Task: estimate the r2SCAN+U result for the point defect V_O[0] in Mn₃TeO₆ (space group R-3).
Answer: change of the net moment by a vacancy 0.00 μB

Task: estimate the r2SCAN+U result for the point defect V_O[0] in NiAl₂O₄ (space group P1).
Answer: change of the net moment by a vacancy 0.00 μB

Task: estimate the DFT (r2SCAN) result for a neutral O vacancy in SrBi2O6 (space group P-31m).
Answer: change of the net moment by a vacancy 0.00 μB

Q: What does DFT (r2SCAN) give for the point defect V_U[0] in U₂Pt₂Cd (space group P4/mbm)?
A: The change of the net moment by a vacancy is 2.99 μB.